Simulation summary

N-type conduction in AuAsTe [Pca2_1] was studied in r2SCAN + SOC (remark: The undoped crystal's own electrons and holes change the coefficient by 10 μV/K or more up to 10¹⁸ per cm³ at 600 K and up to 10¹⁹ at 900 K, and the second set's often at heavier doping and lower temperature too. Those values hang on the gap, and on giving electrons and holes the same relaxation time. r2SCAN usually makes a gap too narrow. HSE06 gives these bands a gap of 0.72 eV), where its maximum power factor divided by relaxation time at 300 K equals 12 ×10¹⁰ W/(m K² s), its maximum power factor divided by relaxation time at 600 K equals 37 ×10¹⁰ W/(m K² s) and its maximum power factor divided by relaxation time at 900 K equals 60 ×10¹⁰ W/(m K² s).